1. LaYSbO2 in I4mm, #107: r2SCAN reflectance (450 nm) 17 %, reflectance (550 nm) 10 %, reflectance (633 nm) 47 %, reflectance (650 nm) 52 %
2. ZnTi(BO3)2 in P2_1/c, #14, lithium at the zinc position: r²SCAN with HSE06 band edges (remark: further charges may be stable) zero phonon line (electron capture at charge 0) 3.38 eV, relaxation energy (electron capture at charge 0) 1.29 eV, mean phonon energy (electron capture at charge 0) 82 meV, lower bound on the Huang Rhys factor (electron capture at charge 0) 15.7, classical barrier to nonradiative capture (electron capture at charge 0) 0.85 eV, emission peak if radiative (electron capture at charge 0) 2.10 eV
3. Rb2BeBr4 in P2_1/m, #11: r²SCAN+rVV10 volume 31.8 Å³ per atom
4. K2HfCl8 in C2/m: r²SCAN+rVV10 cohesive energy with spin-orbit coupling 3.55 eV/atom
5. CaMnGe in P4/nmm: r2SCAN electron mass (in the ab plane) 0.47 m_e, electron mass (along c) 1.5 m_e
6. Cs2USe3 in C2/m: r²SCAN+rVV10 energy above hull 0.0 meV/atom, cohesive energy 4.17 eV/atom, density 5.67 g/cm³, formation energy with spin-orbit coupling -1.560 eV/atom
7. Hf2Sn in I4/mmm, #139, +3% biaxial strain in the (001) plane: PBEsol volume 21.9 Å³ per atom
8. YRu2IrC in P4/mmm, 99Ru Mössbauer spectrum: r2SCAN isomer shift against Ru metal (Ru) -0.42 mm/s, quadrupole coupling (Ru) 0.21 mm/s, field gradient Vzz (Ru) 2.70 ×10²¹ V/m², field gradient's asymmetry (Ru) 0.44